Computed values

Ta3Cr3C (#227) by r2SCAN meta-GGA → mean Bader atomic volume of tantalum 14.4 Å^3, mean Bader atomic volume of chromium 13.2 Å^3, mean Bader atomic volume of carbon 11.0 Å^3